Formula  Space group  Method  Largest spin moment within a sphere [μB]
Ta2MnB2  Immm  r2SCAN  2.02